Calculated properties

Q: What does DFT (r2SCAN) give for rhombohedral CaHfO₃ in R3̄ (temperature: 300 K)?
A: The third-order force as a percentage of the second-order force for classical thermal displacements is 14, the % of heat-carrying phonon scattering from 4ph processes is 3 and the 100 × κ_C/(κ_P + κ_C) is 3.

Task: estimate the r²SCAN+U result for cubic Co₃O₄ in Fd3̄m (temperature: 600 K).
Answer: third-order force as a percentage of the second-order force for classical thermal displacements 19, % of heat-carrying phonon scattering from 4ph processes 6 and 100 × κ_C/(κ_P + κ_C) 3

Q: What does r²SCAN+rVV10 give for Fr2Ag2ZrSe4 in C222 (at 300 K)?
A: The third-order force as a percentage of the second-order force for classical thermal displacements is 21, the % of heat-carrying phonon scattering from 4ph processes is 17 and the 100 × κ_C/(κ_P + κ_C) is 9.

Task: estimate the DFT (r2SCAN) result for cubic spinel Zn₂GeO₄ (temperature: 600 K).
Answer: third-order force as a percentage of the second-order force for classical thermal displacements 23, % of heat-carrying phonon scattering from 4ph processes 15 and 100 × κ_C/(κ_P + κ_C) 13

Q: What does DFT (r2SCAN) give for tetragonal BeCdSi₂P₄ in I4̄ (temperature: 300 K)?
A: The third-order force as a percentage of the second-order force for classical thermal displacements is 15, the % of heat-carrying phonon scattering from 4ph processes is 6 and the 100 × κ_C/(κ_P + κ_C) is 0.00.

Q: What does r²SCAN+rVV10 give for ZrCl3 in C2/m (at 300 K)?
A: The third-order force as a percentage of the second-order force for classical thermal displacements is 19, the % of heat-carrying phonon scattering from 4ph processes is 14 and the 100 × κ_C/(κ_P + κ_C) is 5.

Task: estimate the DFT (r2SCAN) result for orthorhombic LaPtO₃ in Pbcm (temperature: 300 K).
Answer: third-order force as a percentage of the second-order force for classical thermal displacements 17, % of heat-carrying phonon scattering from 4ph processes 3 and 100 × κ_C/(κ_P + κ_C) 6

Task: estimate the r²SCAN+rVV10 result for rhombohedral PdO₂ in R3̄m (temperature: 300 K).
Answer: third-order force as a percentage of the second-order force for classical thermal displacements 12, % of heat-carrying phonon scattering from 4ph processes 6 and 100 × κ_C/(κ_P + κ_C) 0.00

Task: estimate the r²SCAN+rVV10 result for monoclinic Pb₂CdO₂Br₂ in C2/m (temperature: 300 K).
Answer: third-order force as a percentage of the second-order force for classical thermal displacements 20, % of heat-carrying phonon scattering from 4ph processes 13 and 100 × κ_C/(κ_P + κ_C) 5

Q: What does r²SCAN+rVV10 give for orthorhombic Nb(S₂)(P₂S₆) in Cmce (temperature: 300 K)?
A: The third-order force as a percentage of the second-order force for classical thermal displacements is 15, the % of heat-carrying phonon scattering from 4ph processes is 16 and the 100 × κ_C/(κ_P + κ_C) is 12.

Task: estimate the DFT (r2SCAN) result for RhSnTe in P21/c (at 300 K).
Answer: third-order force as a percentage of the second-order force for classical thermal displacements 16, % of heat-carrying phonon scattering from 4ph processes 4 and 100 × κ_C/(κ_P + κ_C) 1

Q: What does r²SCAN+U give for orthorhombic Mg₁₄ZnMnO₁₆ in Pmmm (temperature: 300 K)?
A: The third-order force as a percentage of the second-order force for classical thermal displacements is 13 and the % of heat-carrying phonon scattering from 4ph processes is 5.